[PBEsol+DMFT] CrMo2Os6Si3 [Immm], on the lattice of CrMo2Fe6Si3: Sommerfeld constant = 31.74 mJ/(mol K²)
[r²SCAN+rVV10] Ag0.07Sb0.35Se0.58 glass (remark: a learned potential made the glass): vibrational entropy (300 K) = 5.48 k_B per atom, ZPVE = 21.2 meV/atom
[DFT (r2SCAN)] SrPt3Al2 intermetallic [P6/mmm, hexagonal]: energy above the hull (EAH) = 0.0 meV/atom, E_coh per atom = 5.44 eV per atom, density of states at the Fermi energy = 0.22 per eV per atom, unrenormalized Sommerfeld coefficient γ0 = 3.18 mJ/(mol K²), ρ = 11.03 g/cm³, spin-orbit-corrected formation energy per atom = -1.078 eV per atom
[DFT (r2SCAN)] scandium palladium germanide ScPd3Ge2 [C2/m, monoclinic]: energy above the hull (EAH) = 61 meV/atom, E_coh per atom = 4.70 eV per atom, density of states at the Fermi energy = 0.51 per eV per atom, unrenormalized Sommerfeld coefficient γ0 = 7.20 mJ/(mol K²), ρ = 8.42 g/cm³
[PBEsol+DMFT] PtPdSe4 [C2/m]: Sommerfeld constant = 5.508 mJ/(mol K²)
[PET-OMAD-S (machine-learned potential)] geikielite (MgTiO3) [R-3, rhombohedral]: mean coefficient of linear thermal expansion at T = 300 K = 8.655 ppm/K, Grüneisen coefficient at a temperature of 300 K = 1.426, Cp(300 K) = 93.65 J/(mol K), S at 298.15 K = 76.45 J/(mol K) [experiment: linear thermal expansion coefficient 9.2 10⁻⁶/K (313 to 673 K, commercial dielectric ceramic grade), heat capacity 91.88 J/(mol K) (298 K), standard entropy 74.52 J/(mol K) (298 K)]
[PBEsol+DMFT] lanthanum cobalt lead silicide LaCoPb2Si [Fmm2, orthorhombic]: Sommerfeld constant = 4.860 mJ/(mol K²)
[DFT (r2SCAN)] francium ruthenium oxide FrRu2O8 [R-3m, rhombohedral]: energy above the hull (EAH) = 25 meV/atom, density of states at the Fermi energy = 0.67 per eV per atom, unrenormalized Sommerfeld coefficient γ0 = 17.3 mJ/(mol K²), ρ = 4.30 g/cm³, spin-orbit-corrected formation energy per atom = -0.967 eV per atom
[DFT (r2SCAN)] barium gallium oxide Ba4GaO [Pmn21, orthorhombic]: energy above the hull (EAH) = 39 meV/atom, E_coh per atom = 3.36 eV per atom, density of states at the Fermi energy = 0.56 per eV per atom, unrenormalized Sommerfeld coefficient γ0 = 7.92 mJ/(mol K²), ρ = 4.34 g/cm³
[PBEsol+DMFT] BaYCuNiO5 [P4mm]: Sommerfeld constant = 32.553 mJ/(mol K²)
[r²SCAN, quasi-harmonic to first order, at constant pressure, with the electrons' part, if any] magnesium titanium nitride MgTi4N5 [Immm, orthorhombic]: constant-pressure heat capacity Cp at 300 K computed with the r2SCAN functional = 188 J/(mol K)
[r²SCAN, quasi-harmonic to first order, at constant pressure, with the electrons' part, if any] Hf4In3C2 [P-6m2]: constant-pressure heat capacity Cp at 300 K computed with the r2SCAN functional = 199.8 J/(mol K)
[DFT (r2SCAN)] Mn5B2As [I4/mcm, tetragonal]: energy above the hull (EAH) = 79 meV/atom, E_coh per atom = 4.22 eV per atom, density of states at the Fermi energy = 0.61 per eV per atom, unrenormalized Sommerfeld coefficient γ0 = 11.44 mJ/(mol K²), ρ = 7.24 g/cm³
[DFT (r2SCAN)] Ti6ON [P-31c]: energy above the hull (EAH) = 15 meV/atom, E_coh per atom = 5.77 eV per atom, density of states at the Fermi energy = 0.68 per eV per atom, unrenormalized Sommerfeld coefficient γ0 = 12.80 mJ/(mol K²), ρ = 4.82 g/cm³
[DFT (r2SCAN)] YAl intermetallic [Pbcm, orthorhombic]: energy above the hull (EAH) = 0.0 meV/atom, E_coh per atom = 4.34 eV per atom, density of states at the Fermi energy = 0.58 per eV per atom, unrenormalized Sommerfeld coefficient γ0 = 2.72 mJ/(mol K²), ρ = 4.09 g/cm³ [experiment: YAl (Cmcm): density 3.921 g/cm³ (X-ray density)]
[r²SCAN+rVV10] AgTe2Se [I4/mmm]: energy above the hull (EAH) = 19 meV/atom, E_coh per atom = 2.75 eV per atom, density of states at the Fermi energy = 0.49 per eV per atom, unrenormalized Sommerfeld coefficient γ0 = 4.56 mJ/(mol K²), ρ = 7.20 g/cm³, spin-orbit-corrected formation energy per atom = -0.032 eV per atom
[DFT (r2SCAN)] Ti2RhPt5 [Pbam]: energy above the hull (EAH) = 0.0 meV/atom, E_coh per atom = 6.32 eV per atom, density of states at the Fermi energy = 0.45 per eV per atom, unrenormalized Sommerfeld coefficient γ0 = 8.56 mJ/(mol K²), ρ = 16.42 g/cm³, spin-orbit-corrected formation energy per atom = -0.903 eV per atom
[DFT (r2SCAN)] zirconium niobium carbide Zr4NbC5 [I4/mmm, tetragonal]: vib. entropy (50 K) = 6 J/(mol K), vib. entropy (100 K) = 34 J/(mol K), vib. entropy (200 K) = 107 J/(mol K), vib. entropy (298 K) = 174 J/(mol K), vib. entropy (600 K) = 322 J/(mol K), vib. entropy (1000 K) = 444 J/(mol K)
[DFT (r2SCAN)] ruthenium iridium oxide RuIr3O8 [Immm, orthorhombic]: V(300 K) = 10.65 Å^3/atom, density at 300 K = 10.47 g/cm³, bulk modulus K0 in the static approximation = 283 GPa, 0 K bulk modulus = 276 GPa, 300 K bulk modulus = 274 GPa, isobaric heat capacity at 300 K = 212 J/(mol K)
[DFT (r2SCAN)] Ga5P3Se2S [Pmm2, orthorhombic]: vib. entropy (50 K) = 33 J/(mol K), vib. entropy (100 K) = 103 J/(mol K), vib. entropy (200 K) = 229 J/(mol K), vib. entropy (298 K) = 322 J/(mol K), vib. entropy (600 K) = 503 J/(mol K), vib. entropy (1000 K) = 640 J/(mol K)
[r²SCAN+U] barium cobalt rhodium oxide BaCoRhO6 [P1, triclinic]: Cv(50 K) = 32.4 J/(mol K), Cv(100 K) = 70.2 J/(mol K), Cv(200 K) = 132.3 J/(mol K), Cv(298 K) = 169.2 J/(mol K), Cv(600 K) = 207.0 J/(mol K), Cv(1000 K) = 217.8 J/(mol K)
[r²SCAN, harmonic, at constant volume] magnesium selenide MgSe [P-43m, cubic]: harmonic heat capacity CV at 298 K (r2SCAN) = 45.8 J/(mol K) [experiment: MgSe (rock salt, Fm-3m): heat capacity 47.98 J/(mol K) (298 K)]
[DFT (r2SCAN)] sodium cerium manganese selenide Na3CeMn2Se6 [C2/m, monoclinic]: energy above the hull (EAH) = 21 meV/atom, E_coh per atom = 3.72 eV per atom, density of states at the Fermi energy = 0.34 per eV per atom, unrenormalized Sommerfeld coefficient γ0 = 9.5 mJ/(mol K²), ρ = 4.69 g/cm³
[PBEsol+DMFT] CoNi2Al2 [R-3m], (0001) surface, 9.7 Å film: Sommerfeld constant = 14.485 mJ/(mol K²)